First-principles data

[DFT-r2SCAN] beta-Ga2O3 in C2/m, F on O's site next to interstitial O (remark: the host may rearrange around F_O–O_i(+1); F_O–O_i(0) has rearranged away from the named sites): metastable transition level above valence band (+1/0) = 1.36 eV
[DFT-HSE06] monoclinic ZrO2 in P21/c, Sr on Zr's site next to Ta on Zr's site: metastable transition level above valence band (0/-1) = 0.92 eV, metastable transition level below conduction band (0/-1) = 4.28 eV
[DFT-HSE06] monoclinic HfO2 in P21/c, No. 14, Ba–Nb complex (Ba_Hf–Nb_Hf): metastable transition level above valence band (0/-1) = 1.34 eV, metastable transition level below conduction band (0/-1) = 4.35 eV
[DFT-r2SCAN] β-Si3N4, B–vacancy complex (B_Si–V_N) (remark: B_Si–v_N(-4) can rearrange into a lower defect; the host may rearrange around B_Si–v_N(-4); B_Si–v_N(-4) may not be converged): metastable transition level above valence band (-3/-4) = 5.04 eV
[DFT-r2SCAN] O4 Si1 Zr1 in I41/amd, No. 141, F–vacancy complex (F_O–V_Si) (remark: F_O–v_Si can rearrange into a lower defect): metastable transition level above valence band (0/-1) = 2.04 eV, metastable transition level above valence band (-1/-2) = 1.55 eV, metastable transition level above valence band (-2/-3) = 1.72 eV
[DFT-HSE06] theta-Al2O3 in C2/m, Ga on Al's site next to Ga on Al's site (remark: some electrons of Ga_Al–Ga_Al(-2) may be the host's own; the host may rearrange around Ga_Al–Ga_Al(-2)): metastable transition level above valence band (-1/-2) = 6.46 eV, metastable transition level below conduction band (-1/-2) = 0.11 eV